tetragonal potassium copper indium fluoride (KCu2InF8) (No. 97) by r2SCAN+U → total magnetic moment 0.00 μB per formula unit